DFT results

monoclinic Rb2CoFeO4 [Pc, no. 7], element: Co; PBEsol+U+V (U and V by linear response); largest moment of an atom by PBEsol+U+V: 3.57 μB
monoclinic Ag2MnZrS4 [Pm, no. 6], element: Mn; PBEsol+U+V (U and V by linear response); largest moment of an atom by PBEsol+U+V: 4.37 μB
tetragonal BaCrSi2O6 [P4/mmm, no. 123], element: Cr; PBEsol+U+V (U and V by linear response); largest moment of an atom by PBEsol+U+V: 2.99 μB
orthorhombic V2(PO4)N [Fdd2, no. 43], element: V; PBEsol+U+V (U and V by linear response); largest moment of an atom by PBEsol+U+V: 1.52 μB